Compound & Space group & System & Method & Volume [A^3/atom] \\
\hline
Pd3Zn & Pm-3m & - & PBEsol & 14.2 \\
Ru₇Nb₉O₃₂ & Fmm2 & - & r2SCAN & 11.3 \\
Co₂PdSn₄ & R-3m & - & PBEsol & 18.5 \\
Ta3Si2 & P4/mbm & no spin & r2SCAN & 15.6 \\